MnNi<sub>2</sub> (space group I4<sub>1</sub>/amd) was studied in DFT (r2SCAN), where its unit cell volume equals 276.2 Å³, its number of atoms in the cell equals 24 and its volume per atom equals 11.51 Å³.
Y8CoAl3 (space group P63mc) was studied in DFT (r2SCAN), where its unit cell volume (24 atoms) equals 626.6 Å³.
Ga4Al (space group C2/m) was studied in DFT (r2SCAN), where its unit cell volume equals 173.3 Å³ and its number of formula units Z equals 2.
Cd3Hg3Be2Zn4S12 (space group Cm) was studied in DFT (PBE), where its unit cell volume equals 1059 Å³ and its number of formula units Z equals 2.
Within DFT (r2SCAN), PbHf<sub>2</sub>O<sub>2</sub> (space group I4/mmm) is found to have a unit cell volume (10 atoms) of 158.3 Å³.
alpha-VIr (space group Cmmm) was studied in PET-OMAD-S (machine-learned potential), where its unit cell volume equals 106.8 Å³ and its number of atoms in the cell equals 8.
Within DFT (PBE), TiSnO<sub>3</sub> (space group R-3) is found to have a unit cell volume (hexagonal axes) of 531.6 Å³ and a number of formula units Z of 6.
LaCuSnSe<sub>2</sub>S (space group Cmcm) was studied in DFT (r2SCAN), where its unit cell volume (Z = 4) equals 592.3 Å³.